DFT results

Li2WN2 (P6_3/mmc)
functional: r²SCAN
conventional cell volume: 87.10 Å³
number of formula units Z: 2

BaFe2O4 (Cmc21)
functional: r²SCAN
conventional cell volume (56 atoms): 861.8 Å³
volume per atom: 15.39 Å³

Hf2ReS3Te3 (P3m1)
functional: r2SCAN+rVV10
conventional cell volume: 224.5 Å³
number of formula units Z: 1

Hg4SSe3 (Cm)
functional: r2SCAN+SOC
conventional cell volume (16 atoms): 453.7 Å³

Mg2SnSiN4 (Ama2)
functional: HSE06
conventional cell volume: 388.2 Å³
number of formula units Z: 4

Bi4S5Te (C2/m)
functional: HSE06
conventional cell volume (20 atoms): 640.5 Å³
volume per atom: 32.02 Å³

Li2LaBiS4 (P2/m)
functional: PET-MAD-S 1.6+D3(BJ) (machine-learned potential)
conventional cell volume (Z = 1): 173.4 Å³

distorted infinite-layer CaFeO2
functional: r²SCAN
conventional cell volume (8 atoms): 99.76 Å³